compound, symmetry, method, energy relative to the R-3 structure [meV/atom]
intermetallic Sr3Bi2, "P-3m1, trigonal", r²SCAN, 23.13